DFT results

Mg5S3SeTe in R3m; DFT-PBEsol; unit-cell volume (hexagonal axes) 755.0 Å³; number of formula units Z 3; volume per atom 25.17 Å³
Ta5MoC6 in #12; SevenNet-0 (machine-learned potential); cell volume V 267.3 Å³; number of atoms in the cell 24
MgBeZn2Se4 in #156; MS1; unit cell volume (8 atoms) 180.0 Å³
Tl2BrCl in #123; r²SCAN+rVV10; volume of the unit cell 136.8 Å³; number of formula units Z 1
Tl2AgBr2Cl in #36; r²SCAN+rVV10; conventional cell volume 742.6 Å³; number of atoms in the cell 24; volume per atom 30.94 Å³
CrSeI in #186; r²SCAN+rVV10; volume of the unit cell (Z = 2) 155.5 Å³
Lu2Ge2O7 in C2/m; r²SCANh; volume of the conventional unit cell 297.0 Å³; number of formula units Z 2
Ca4MgCdPd4 in #12; SOGGA; unit cell volume (20 atoms) 438.7 Å³; volume per atom 21.94 Å³